Computed values

At the r2SCAN meta-GGA level, orthorhombic Ag2AuCu5In6Sn2 in Fmm2, orthorhombic (+2.4% biaxial strain in the (010) plane) shows a volume of 19.5 Å³/atom.